## orthorhombic C1 Cr1 N1 Ti3 (Amm2, orthorhombic)
r2SCAN meta-GGA results
remark: another spin order may be lower
net magnetic moment: 0.78 μB/formula unit

## double perovskite Rb2KScF6 (Fm-3m, cubic)
r2SCAN meta-GGA results
magnetic moment: 0.00 μB per formula unit

## triclinic Co3 Ge2 Si1 (P1, triclinic)
r2SCAN meta-GGA results
net magnetic moment: 0.00 μB/formula unit

## CsLaIrO6 (P312)
DFT (PBE) results
total magnetization per formula unit: 0.00 Bohr magnetons

## rhombohedral Ca8 In16 O31 Se1 (R3m, rhombohedral)
r²SCANh results
magnetic moment per formula unit: 0.00 μB

## cubic Hf3 O8 Si1 (P-43m, cubic)
r2SCAN meta-GGA results
net magnetic moment: 0.00 μB per formula unit

## trigonal Al2 Co3 Mn1 (P-3m1, trigonal)
r2SCAN meta-GGA results
total magnetic moment: 0.00 μB/formula unit

## tetragonal Al1 La1 Y2 (P4/mmm, tetragonal)
r2SCAN meta-GGA results
net moment per formula unit: 0.00 μB

## ScZr3N5 (P21/m)
r2SCAN meta-GGA results
magnetic moment: 0.00 μB per formula unit

## trigonal Cr1 F6 Mn1 Na1 (P321, trigonal)
r²SCAN+U results
magnetic moment per formula unit: 6.00 μB

## CdGa4As4S (R3m)
r²SCAN+rVV10 results
magnetic moment: 0.00 μB/formula unit

## rhombohedral Al1 O3 V1 (R32, rhombohedral)
PBEsol+U results
remark: doubtful: the cell isn't fully relaxed; other calculations of this phase find no net moment
net moment per formula unit: 2.0 μB

## orthorhombic As1 Cs2 In1 Te1 (Ima2, orthorhombic)
r²SCAN+rVV10 results
total magnetic moment: 0.00 μB/formula unit

## monoclinic Sc1 Te3 (P21/m, monoclinic)
r²SCAN+rVV10 results
total spin moment per formula unit: 0.00 μB

## AcSI (P4/nmm)
r2SCAN meta-GGA results
total spin moment: 0.00 μB/formula unit

## hexagonal cadmium carbodiimide (P63/mmc, hexagonal)
r²SCAN+rVV10 results
total spin moment per formula unit: 0.00 μB